| Compound | Symmetry | Functional | Result |
|---|---|---|---|
| L12 Ni$_3$Fe | Pm-3m | HISS | cell volume V 44.90 Å³; number of atoms in the cell 4 |
| EuGa$_{18}$B$_5$ON$_{23}$ | P1 | r2SCAN | cell volume V (Z = 1) 508.8 Å³ |
| LiGe$_3$N$_4$ | Pca2$_1$ | r2SCAN+rVV10 | cell volume V 746.2 Å³; number of atoms in the cell 64 |
| MgCdZn2Se4 | Pmm2 | PET-OMat-S (machine-learned potential) | cell volume V (8 atoms) 207.4 Å³ |
| Re$_2$Co$_{21}$B$_6$ | Fm-3m | r2SCAN | cell volume V (116 atoms) 1118 Å³ |
| zircon-type ScVO$_4$ | I4$_1$/amd | PET-MAD-S 1.6 (machine-learned potential) | cell volume V 282.2 Å³; number of formula units Z 4 |
| Na$_3$PuO$_4$ | Cmmm | r2SCAN+U | cell volume V (Z = 2) 213.6 Å³; volume per atom 13.35 Å³ |
| Mg2Al3GaTe8 | C2 | r2SCAN | cell volume V (28 atoms) 919.9 Å³ |
| Zr$_3$SiO | Cmcm | r2SCAN | cell volume V (20 atoms) 330.0 Å³; volume per atom 16.50 Å³ |
| Ba2Si2Te5 | Pna21 | r2SCAN+rVV10 | cell volume V (36 atoms) 1212 Å³; volume per atom 33.68 Å³ |
| CaBiSbO$_4$ | C2/m | r2SCAN | cell volume V (Z = 4) 470.2 Å³ |
| As$_2$TeSe$_2$ | C2/m | r2SCAN+rVV10 | cell volume V 521.4 Å³; number of formula units Z 4 |